DFT results

At the r²SCAN level, yttrium oxyorthogermanate (Y2GeO5) [C2/c] shows a vibrational free energy (50 K) of 66 meV/atom, a vibrational free energy (100 K) of 65 meV/atom, a vibrational free energy (200 K) of 55 meV/atom, a vibrational free energy (298 K) of 38 meV/atom, a vibrational free energy (600 K) of -51 meV/atom and a vibrational free energy (1000 K) of -223 meV/atom.
At the r²SCAN level, In2SnO5 [Cmcm] shows a vibrational free energy (50 K) of 63 meV/atom, a vibrational free energy (100 K) of 62 meV/atom, a vibrational free energy (200 K) of 52 meV/atom, a vibrational free energy (298 K) of 34 meV/atom, a vibrational free energy (600 K) of -57 meV/atom and a vibrational free energy (1000 K) of -233 meV/atom.
According to r²SCAN+rVV10, Tl3Sc3PaS8 [R-3m] has a vibrational free energy (50 K) of 31 meV/atom, a vibrational free energy (100 K) of 25 meV/atom, a vibrational free energy (200 K) of 3 meV/atom, a vibrational free energy (298 K) of -29 meV/atom, a vibrational free energy (600 K) of -171 meV/atom and a vibrational free energy (1000 K) of -419 meV/atom.
At the r²SCAN level, La2O [P4/mmm] shows a vibrational free energy (50 K) of 26 meV/atom, a vibrational free energy (100 K) of 20 meV/atom, a vibrational free energy (200 K) of -5 meV/atom, a vibrational free energy (298 K) of -40 meV/atom, a vibrational free energy (600 K) of -193 meV/atom and a vibrational free energy (1000 K) of -455 meV/atom.
According to r²SCAN, LuAgSe2 [P2_12_12_1] has a vibrational free energy (50 K) of 19 meV/atom, a vibrational free energy (100 K) of 12 meV/atom, a vibrational free energy (200 K) of -17 meV/atom, a vibrational free energy (298 K) of -58 meV/atom, a vibrational free energy (600 K) of -227 meV/atom and a vibrational free energy (1000 K) of -511 meV/atom.
According to r²SCAN+U, MnSi(BO3)2 [R-3] has a vibrational free energy (50 K) of 110 meV/atom, a vibrational free energy (100 K) of 110 meV/atom, a vibrational free energy (200 K) of 106 meV/atom, a vibrational free energy (298 K) of 97 meV/atom, a vibrational free energy (600 K) of 41 meV/atom and a vibrational free energy (1000 K) of -81 meV/atom.
According to r²SCAN, calcium dihydroxide-II has a vibrational free energy (50 K) of 157 meV/atom, a vibrational free energy (100 K) of 156 meV/atom, a vibrational free energy (200 K) of 150 meV/atom, a vibrational free energy (298 K) of 137 meV/atom, a vibrational free energy (600 K) of 69 meV/atom and a vibrational free energy (1000 K) of -67 meV/atom.